First-principles data

| Compound | Space group | System | Theory | Remark | Result |
|---|---|---|---|---|---|
| Mg₂Zr₃TaN₆ | C2/m | - | DFT-r2SCAN | - | daylight through a 10 nm film 72 %; width of hyperbolic range 0.00 eV; mean interband ε2 from 800 to 2500 nm 7.7 |
| CdInPSe | R3m | - | PET-OMAD-S (machine-learned potential) | - | lowest optical phonon at the zone centre (negative if imaginary) 42.01 cm⁻¹ |
| Tm₂OS₂ | P2₁/c | 600 K | DFT-r2SCAN | - | lattice thermal conductivity within one 100 nm grain (a) 1.4 W/(m K); lattice thermal conductivity within one 100 nm grain (b) 1.8 W/(m K); lattice thermal conductivity within one 100 nm grain (c) 1.6 W/(m K) |
| VIrPtZn | P4mm | - | DFT-r2SCAN | - | nearest neighbours (V–Ir) 2.57 Å; nearest neighbours (Ir–Zn) 2.68 Å; nearest neighbours (Pt–Zn) 2.69 Å |
| BaNiReO₆ | C2 | - | DFT-HSE06 | - | sizes of the largest moments within atomic spheres (Ni) 0.91 μB |
| AlSnSbO6 | P-31c | Al vacancy | DFT-HSE06 | further charges may be stable | transition level above valence band (+2/+1) 0.90 eV; transition level below conduction band (+2/+1) 2.66 eV; transition level above valence band (+1/-1) 1.19 eV; transition level below conduction band (+1/-1) 2.37 eV; transition level above valence band (-1/-2) 2.06 eV; transition level below conduction band (-1/-2) 1.50 eV |
| GaN with an a-Si₀.₈Sr₀.₂O₁.₈ overlayer | - | - | r2SCAN with hybrid band edges | a learned potential made the glass | hole barrier 1.84 eV |
| GeSeS | P2₁/c | - | evGW0 | - | calculated band gap 3.60 eV |
| La₄Zr₃O₁₂ | P1̄ | 300 K | DFT-r2SCAN | - | lattice thermal conductivity within one 100 nm grain (a) 3.0 W/(m K); lattice thermal conductivity within one 100 nm grain (b) 3.3 W/(m K); lattice thermal conductivity within one 100 nm grain (c) 2.8 W/(m K) |
| Ta₃SBr₆Cl | P3m1 | - | r2SCAN+rVV10 | - | calculated band gap 1.01 eV |
| R-3c AlF3(01-12) on Cmc21 Ge2ON2(010) | - | - | r2SCAN+rVV10 | - | work of separation 1.46 J/m²; shortest distance across 1.79 Å; interface dipole 2.08 eV |
| platinum diselenide (PtSe₂) | P3̄m1 | - | DFT-PBEsol | the same as without the splitting, since it is a metal in PBEsol | highest phonon at Γ with LO-TO splitting 218 cm⁻¹ |